zirconium zinc antimonide Zr2ZnSb in P2_1/m by r2SCAN meta-GGA → average Bader volume of Zr 16.9 Å^3, average Bader volume of Zn 20.1 Å^3, average Bader volume of Sb 28.9 Å^3
Zn7In intermetallic in Fm-3m by r2SCAN meta-GGA → average Bader volume of Zn 15.4 Å^3, average Bader volume of In 18.8 Å^3
rubidium sodium silver antimonide RbNaAgSb in P2_1/m by r2SCAN+rVV10 → average Bader volume of Rb 29.6 Å^3, average Bader volume of Na 11.5 Å^3, average Bader volume of Ag 28.4 Å^3, average Bader volume of Sb 54.3 Å^3
gold aluminum sulfide AuAlS2 in C2 by r2SCAN meta-GGA → average Bader volume of Au 25.0 Å^3, average Bader volume of Al 5.3 Å^3, average Bader volume of S 29.9 Å^3
C17H12FN3OS2 in P-1 by r2SCAN+rVV10 → average Bader volume of C 9.6 Å^3, average Bader volume of H 6.1 Å^3, average Bader volume of O 17.3 Å^3, average Bader volume of N 13.3 Å^3, average Bader volume of S 24.1 Å^3, average Bader volume of F 15.9 Å^3
Ba2Bi3 intermetallic in Immm by r2SCAN+rVV10 → average Bader volume of Ba 30.5 Å^3, average Bader volume of Bi 43.9 Å^3
lanthanum yttrium sulfide LaY4S6 in Cmcm by r2SCAN meta-GGA → average Bader volume of La 21.2 Å^3, average Bader volume of Y 15.1 Å^3, average Bader volume of S 28.3 Å^3
barium magnesium silicide BaMg2Si2 in P4/nmm by r2SCAN meta-GGA → average Bader volume of Ba 27.6 Å^3, average Bader volume of Mg 7.4 Å^3, average Bader volume of Si 39.0 Å^3
nickel gallium vanadium selenide NiGaV3Se8 in R3m by r2SCAN meta-GGA → average Bader volume of Ni 11.1 Å^3, average Bader volume of Ga 14.9 Å^3, average Bader volume of V 10.2 Å^3, average Bader volume of Se 26.7 Å^3
lithium barium tin selenide Li2BaSnSe4 in I-42m by r2SCAN+rVV10 → average Bader volume of Li 4.2 Å^3, average Bader volume of Ba 27.4 Å^3, average Bader volume of Sn 19.6 Å^3, average Bader volume of Se 39.6 Å^3
Rb2Au2Pb in C2/c by r2SCAN meta-GGA → average Bader volume of Rb 29.5 Å^3, average Bader volume of Au 35.0 Å^3, average Bader volume of Pb 37.6 Å^3
FeCa2TeO6 in P-1 by r2SCAN+U → average Bader volume of Ca 11.9 Å^3, average Bader volume of Fe 9.3 Å^3, average Bader volume of Te 8.3 Å^3, average Bader volume of O 13.3 Å^3
manganoquadratite (MnAgAsS3) by r2SCAN meta-GGA → average Bader volume of Ag 19.4 Å^3, average Bader volume of Mn 12.0 Å^3, average Bader volume of As 17.8 Å^3, average Bader volume of S 23.2 Å^3
Ba2Te3O8 in C2/c by r2SCAN+rVV10 → average Bader volume of Ba 26.0 Å^3, average Bader volume of Te 22.9 Å^3, average Bader volume of O 18.5 Å^3
francium copper fluoride FrCuF5 in Immm by r2SCAN meta-GGA → average Bader volume of Fr 37.2 Å^3, average Bader volume of Cu 6.4 Å^3, average Bader volume of F 14.5 Å^3
BaAg4Cu3F12 in Im-3 by r2SCAN+U → average Bader volume of Ag 18.1 Å^3, average Bader volume of Ba 25.8 Å^3, average Bader volume of Cu 12.0 Å^3, average Bader volume of F 13.7 Å^3
Li7Sn2 intermetallic in Cmmm by r2SCAN meta-GGA → average Bader volume of Li 4.1 Å^3, average Bader volume of Sn 65.3 Å^3
silver plutonium chloride AgPuCl6 in R-3 by r2SCAN+U → average Bader volume of Ag 18.1 Å^3, average Bader volume of Pu 17.1 Å^3, average Bader volume of Cl 30.5 Å^3
Ho(IO3)3 in P21/c by r2SCAN meta-GGA → average Bader volume of Ho 12.8 Å^3, average Bader volume of I 16.4 Å^3, average Bader volume of O 15.0 Å^3
nickel cobalt oxide Ni2Co3O8 in P-1 by r2SCAN+U → average Bader volume of Ni 8.8 Å^3, average Bader volume of Co 6.7 Å^3, average Bader volume of O 10.6 Å^3
Fr2GaF5 in P4/mmm by r2SCAN meta-GGA → average Bader volume of Fr 38.4 Å^3, average Bader volume of Ga 6.6 Å^3, average Bader volume of F 15.3 Å^3
InAlF6 in P-31c by r2SCAN meta-GGA → average Bader volume of In 11.1 Å^3, average Bader volume of Al 3.0 Å^3, average Bader volume of F 13.6 Å^3
MgRb2BrCl3 in Immm by r2SCAN+rVV10 → average Bader volume of Rb 28.7 Å^3, average Bader volume of Mg 5.5 Å^3, average Bader volume of Br 34.1 Å^3, average Bader volume of Cl 35.2 Å^3
pyrochlore ytterbium stannate by r2SCAN meta-GGA → average Bader volume of Yb 12.5 Å^3, average Bader volume of Sn 9.9 Å^3, average Bader volume of O 13.2 Å^3
cesium potassium tin sulfide CsKSnS3 in C2/m by r2SCAN+rVV10 → average Bader volume of Cs 39.1 Å^3, average Bader volume of K 22.5 Å^3, average Bader volume of Sn 18.7 Å^3, average Bader volume of S 38.0 Å^3
gallium chromium vanadium selenide GaCr3VSe8 in R3m by r2SCAN meta-GGA → average Bader volume of Ga 15.2 Å^3, average Bader volume of Cr 10.6 Å^3, average Bader volume of V 10.3 Å^3, average Bader volume of Se 27.8 Å^3
kalicinite (potassium hydrogen carbonate) by r2SCAN+rVV10 → average Bader volume of K 18.8 Å^3, average Bader volume of H 1.3 Å^3, average Bader volume of C 3.3 Å^3, average Bader volume of O 16.3 Å^3
CrAl intermetallic in Fd-3m by r2SCAN meta-GGA → average Bader volume of Cr 14.8 Å^3, average Bader volume of Al 12.7 Å^3
La3BiO6 in R-3 by r2SCAN meta-GGA → average Bader volume of La 20.2 Å^3, average Bader volume of Bi 18.7 Å^3, average Bader volume of O 17.0 Å^3
ZrVNi intermetallic in Amm2 by r2SCAN meta-GGA → average Bader volume of Zr 15.1 Å^3, average Bader volume of V 14.3 Å^3, average Bader volume of Ni 16.4 Å^3
lithium tin sulfide Li4Sn3S8 in R-3m by r2SCAN meta-GGA → average Bader volume of Li 3.8 Å^3, average Bader volume of Sn 14.3 Å^3, average Bader volume of S 30.8 Å^3
lanthanum cobalt nitride LaCoN in P4_2/mmc by r2SCAN meta-GGA → average Bader volume of La 20.4 Å^3, average Bader volume of Co 17.3 Å^3, average Bader volume of N 12.2 Å^3